Hf4CoRu3 (space group No. 47) by DFT (r2SCAN) → states at Fermi level with spin-orbit coupling 0.36 per eV per atom, cohesive energy with spin-orbit coupling 6.62 eV/atom
C12H8CdN2O4S (space group No. 113) by r2SCAN+rVV10 → nearest neighbours (H–C) 1.08 Å, nearest neighbours (C–C) 1.21 Å, nearest neighbours (N–C) 1.34 Å, nearest neighbours (O–S) 1.48 Å, nearest neighbours (Cd–O) 2.28 Å
Al4SiO8 (space group No. 12), P incorporated on the Si sublattice by r2SCAN with HSE06 band edges → transition level above valence band (+1/0) 4.87 eV, transition level below conduction band (+1/0) 1.76 eV, transition level above valence band (0/-1) 4.96 eV, transition level below conduction band (0/-1) 1.67 eV
Sr2Fe2OS2Cl2 (space group No. 139) by DFT (PBEsol) → lowest optical phonon at the zone centre (negative if imaginary) -50.00 cm⁻¹
Ti4C3Sb (space group R-3m) by DFT (r2SCAN) → density 5.75 g/cm³, cohesive energy 6.38 eV/atom, states at Fermi level 0.612 per eV per atom
CdI2-type magnesium diiodide, negative charge carriers (e⁻) by HSE06 with spin–orbit coupling → Seebeck coefficient at 300 K (doping 1e+18 per cm³) -577 μV/K, Seebeck coefficient at 300 K (doping 1e+19 per cm³) -380 μV/K, Seebeck coefficient at 300 K (doping 1e+20 per cm³) -192 μV/K, Seebeck coefficient at 300 K (doping 1e+21 per cm³) -52 μV/K
La4Sc (space group No. 139) by DFT (r2SCAN) → reflectance (450 nm) 67 %, reflectance (550 nm) 64 %, reflectance (633 nm) 66 %, reflectance (650 nm) 67 %
AcPtSnO6 (space group No. 163) by DFT (r2SCAN) → sizes of spin moments (with spin-orbit coupling, Pt) 0.22 μB, net spin moment (with spin-orbit coupling) 0.67 μB per formula unit
V2MoB4 (space group No. 71), Ga incorporated on the B sublattice (9-fold site), site fraction 1/20 by HSE12s → density of states within about 0.4 eV of the Fermi level 0.323 states/eV per atom
LaRhIrGe2 (space group P4/nmm) by DFT (r2SCAN) → absorption of a small sphere in water (400 to 700 nm) 19 μm²/μm³, absorption of a small sphere in water (700 to 1350 nm) 5.3 μm²/μm³
CoCuTi2 (space group Imm2) by DFT (r2SCAN) → lowest optical phonon at the zone centre (negative if imaginary) 104.6 cm⁻¹
Rb3K3CrCl8 (space group No. 12) by r2SCAN+U+rVV10 shifted to the HSE06 gap → refractive index at 589 nm (perpendicular to the bc plane) 1.53, refractive index at 589 nm (along b) 1.54, refractive index at 589 nm (along c) 1.55